Crystal; Symmetry; Method; Result
cubic ordered Ba₀.₇₅Sr₀.₂₅O; Pm-3m, No. 221; DFT (r2SCAN); "G 41 GPa; elastic modulus (E) 105 GPa"
tetragonal La₂RuAu₃Al₄; P-4m2, No. 115; DFT (r2SCAN); "G 50.5 GPa; elastic modulus (E) 131 GPa; Poisson's ratio σ 0.30; density 8.88 g/cm³; hydrostatic bulk modulus 109 GPa; universal anisotropy 0.11"
orthorhombic ordered BaTe₀.₅S₀.₅; Pmmn, No. 59; r²SCAN+rVV10; "G 21.9 GPa; elastic modulus (E) 55.1 GPa; Poisson's ratio σ 0.26; density 4.77 g/cm³; hydrostatic bulk modulus 38.1 GPa; universal anisotropy 1.2"
orthorhombic Re₄Os₂Ir; Cmcm, No. 63; DFT (r2SCAN); "G 245 GPa; elastic modulus (E) 612 GPa"